DFT results

Zr5Te4 (space group #87) | r2SCAN | compressive thermal stress along a per unit temperature rise in a fixed cell at 300 K 2.2 MPa/K | b-axis thermal pressure coefficient at 300 K 2.2 MPa/K | temperature derivative of thermal pressure in the c direction at 300 K 2.5 MPa/K